Calculated properties

r2SCAN+rVV10 run on BaLaAuS₃ (#63) finished: stiffness matrix element C44 = 9.8 GPa, stiffness matrix element C55 = 28.5 GPa, stiffness matrix element C66 = 39.5 GPa
r2SCAN+U and HSE06 run on CaBi₂FeO₆ (#146) finished: stiffness matrix element C15 = 1.3 GPa
r2SCAN run on LuOs₂ (#194) finished: stiffness matrix element C11 = 318 GPa, stiffness matrix element C12 = 203 GPa, stiffness matrix element C13 = 202 GPa, stiffness matrix element C33 = 300 GPa, stiffness matrix element C44 = 65.5 GPa
r2SCAN+rVV10 run on OsC₄O₄Cl₂ (#15) finished: stiffness matrix element C46 = 1.8 GPa
r2SCAN run on Sr2Pd4GeSi3 (P-4m2) finished: stiffness matrix element C11 = 161 GPa, stiffness matrix element C12 = 54.9 GPa, stiffness matrix element C13 = 85.2 GPa, stiffness matrix element C33 = 140 GPa, stiffness matrix element C44 = 51.8 GPa, stiffness matrix element C66 = 26.3 GPa
r2SCAN run on TiTaMoGa (#99) finished: stiffness matrix element C11 = 294 GPa, stiffness matrix element C12 = 132 GPa, stiffness matrix element C13 = 121 GPa, stiffness matrix element C33 = 266 GPa, stiffness matrix element C44 = 93.4 GPa, stiffness matrix element C66 = 93.7 GPa
r2SCAN run on Sr₃Ir₄Al₄ (#217) finished: stiffness matrix element C11 = 162 GPa, stiffness matrix element C12 = 74.2 GPa, stiffness matrix element C44 = 42.9 GPa
r2SCAN run on Sc₂CuAl₃ (#166) finished: stiffness matrix element C11 = 201 GPa, stiffness matrix element C12 = 52.6 GPa, stiffness matrix element C13 = 46.8 GPa, stiffness matrix element C33 = 210 GPa, stiffness matrix element C44 = 66.5 GPa, stiffness matrix element C14 = -4.3 GPa